DFT results

VRhGa (space group P-62m) | r2SCAN meta-GGA (remark: The state that began with all its spins parallel has lost its moments, and lies 46 meV per spin above this order in r2SCAN, which is far less than parallel spins do in the model. So its spins don't follow the model, and none of these values can be relied on) | Curie-Weiss temperature θ_CW: -671 K
ZnFeNpO6 (space group P-31c) | r2SCAN+U | Curie-Weiss temperature θ_CW: -32 K
CrTiAsO6 (space group P-31c) | r2SCAN+U | Curie-Weiss temperature θ_CW: -23 K
SrBiF6 (space group R-3m) | r2SCAN meta-GGA | Curie-Weiss temperature θ_CW: 277 K
HgIrF6 (space group R-3) | r2SCAN meta-GGA | Curie-Weiss temperature θ_CW: -2.3 K
Cs2AgVCl6 (space group C2/m) | r2SCAN+U+rVV10 | Curie-Weiss temperature θ_CW: -1.5 K
CaMn(SeO4)2 (space group I-4m2) | r2SCAN+U | Curie-Weiss temperature θ_CW: -16 K
CoMnTe (space group Cmcm) | r2SCAN meta-GGA (remark: With all its spins parallel, the crystal lies 21 meV per spin above this order in r2SCAN+rVV10, which is far less than in the model. So its spins don't follow the model, and none of these values can be relied on) | Curie-Weiss temperature θ_CW: -1260 K